First-principles data

GGA-PBEsol run on monoclinic B8CrMn (space group P2/m) finished: cell volume = 71.62 Å³, number of atoms in the cell = 10, volume per atom = 7.162 Å³
r2SCAN+U run on monoclinic GaO5Sc2Ti (space group Cm) finished: unit cell volume (Z = 16) = 1912 Å³, volume per atom = 13.28 Å³
r²SCAN run on tetragonal Co2NbSi2Ta (space group P-4m2) finished: conventional cell volume = 87.59 Å³, number of formula units Z = 1
HSE run on SrBi2TiO6 (space group R3) finished: unit cell volume (hexagonal axes) = 450.9 Å³, number of formula units Z = 3